Simulation summary

According to r2SCAN, dinickel boride (P-1) has a formation energy of -0.20 eV atom⁻¹. Experimentally, Ni2B (tetragonal, I4/mcm) has a formation enthalpy of -63.8 kJ/mol (298 K).
At the r2SCAN level, Al2BRu2Y (P4/mmm) shows a cell volume per atom of 15.8 Å^3/atom.
At the r2SCAN+rVV10 level, La4O2Si (R-3m) (remark: the magnetic order is undecided) shows a total magnetic moment per atom of 0.14 μB/atom.
According to r2SCAN, Ba2PdPt (P2_1/m) has a ρ × λ (worst axis) of 140 ×10⁻¹⁶ Ω m².
At the r2SCAN level, NiRh2Ti3 (P4/mmm) shows a cell volume per atom of 14.3 Å^3/atom.
According to r2SCAN, In3AsS2 (Immm) has a crystallographic density Dx of 5.96 g/cm^3, an energy relative to the most stable decomposition products of 109 meV per atom, a cohesive energy of 3.14 eV atom⁻¹ and a density of states at the Fermi level of 0.25 per eV per atom.
According to r2SCAN, LaMg3PtRh2Y2 (Amm2) has a density of states at the Fermi level of 0.58 per eV per atom.
At the r2SCAN level, copper nitride (Pm-3m) shows a shear modulus of 41 GPa and a Young's modulus (Y) of 112 GPa.
According to r2SCAN, Al2Te2Y7 (Imm2) (remark: metallic, and in good metals electrons carry most of the heat) has a Pugh ratio (K/G) of 1.86, a longitudinal acoustic velocity of 4.52 km/s, a S-wave velocity VS of 2.53 km/s, an average acoustic velocity of 2.82 km/s, a Debye temp. of 274 K and a glass limit of κ_lat of 0.57 W m-1 K-1.
At the r2SCAN+U level, FeMg30NbO32 (P4/mmm) shows a total magnetic moment per atom of 0.02 μB/atom.
At the HSE06 level, In-site Mg (Mg_In) in wolframite indium tantalate (P2/c) (remark: further charges may be stable) shows a (0/+) CTL above the VBM of 0.33 eV, a (0/+) CTL below the CBM of 4.97 eV, a (−/0) CTL above the VBM of 0.80 eV and a (−/0) CTL below the CBM of 4.50 eV.
At the r2SCAN+rVV10 level, SrCa2PuTe4 (P2/m) shows a strontium electric field gradient (Vzz) of -0.34 ×10²¹ V/m², an EFG asymmetry parameter η at the Sr site of 0.02, a Sr NQCC (absolute value) of 2.48 MHz and a highest nuclear quadrupole resonance frequency of strontium of 0.413 MHz.
At the r2SCAN level, Ba2CaO6Pu (C2/m) shows a hole effective mass mh* at 19° from the (001) normal of 2.9 mₑ and an effective mass of holes in the b direction of 5.6 mₑ.
According to r2SCAN, InMgSn (P2/m) has a magnesium electric field gradient (Vzz) of 0.68 ×10²¹ V/m², an EFG asymmetry parameter η at the Mg site of 0.51, a Mg NQCC (absolute value) of 3.27 MHz, a highest nuclear quadrupole resonance frequency of magnesium of 0.937 MHz, an indium electric field gradient (Vzz) of 3.37 ×10²¹ V/m² and an EFG asymmetry parameter η at the In site of 0.63.
At the r2SCAN with HSE06 band edges level, La-site Ca (Ca_La) in C-type lanthanum oxide (Wyckoff position 24d at (0.28, 0, 0.25), chemical potential limit that minimizes the defect formation energy) (remark: further charges may be stable) shows a defect formation energy ΔHD,q (q = -1, EF = EV) of 2.66 eV.
At the r2SCAN level, O4PdTi (Cmmm) (at a temperature of 300 K) shows a median mean free path (MFP) of heat-conducting phonons of 28 nm, a median group velocity of heat-carrying phonons of 4.1 km/s and a median lifetime of heat-carrying phonons of 6.1 ps.
According to r2SCAN, SnTi2 (I4/mmm) (shear strain of +1.2% between the [001] and [100] directions) has a density of states within about 0.2 eV of the Fermi energy of 1.081 states/eV per atom, an average Fermi velocity of 1.886 10⁵ m/s, an energy relative to the unstrained structure of 0.783 meV per atom and a shear stress τ of 1.148 GPa.
At the r2SCAN+rVV10 level, Br8LiPu2Rb (P2/m) shows a ΔE_hull of 88 meV per atom, a cohesive energy of 3.65 eV atom⁻¹, a crystallographic density Dx of 4.88 g/cm^3 and a formation enthalpy with spin-orbit coupling of -1.824 eV atom⁻¹.
At the r2SCAN+rVV10 level, C3H7KN8O4 (P-1) shows an electron effective mass at 10° from c* of 12 mₑ and an electron effective mass me* at 10° from a of 36 mₑ.
At the r2SCAN+U level, ZnNiFeF6 (P42nm) shows a ΔE_hull of 4 meV per atom and a crystallographic density Dx of 4.66 g/cm^3.
According to r2SCAN, HgAlInS2Te2 (C2) has a calculated smallest direct gap of 1.165 eV.
At the r2SCAN with HSE06 band edges level, P on Al's site in alpha-Al2O3 (R-3c) (remark: further charges may be stable) shows a ZPL for capture of a valence-band hole (initial charge state 0) of 4.58 eV, a Franck-Condon shift dFC for capture of a hole by a center of charge 0 of 1.65 eV, an average vibrational quantum for hole capture by a center of charge 0 of 82 meV, a lower bound on the Huang–Rhys factor S for hole capture in charge state 0 of 20.2, a classical hole capture barrier from the configuration coordinate diagram (initial charge 0) of 1.31 eV and an Eem (radiative h⁺ capture, initial charge 0) of 2.93 eV.
According to r2SCAN+U+rVV10, C14H26CoO20S2 (P-1) has a Nv at room temperature of 3.4e+20 per cm³, a splitting between the top valence band and the next same-spin band of 0.03 eV and a depth of the opposite-spin valence-band top below the VBM of 0.00 eV.
At the WC level, titanium carbide (P-6m2) (cell parameters taken from MoC) (remark: doubtful) shows an average Fermi velocity of 2.953 10⁵ m/s.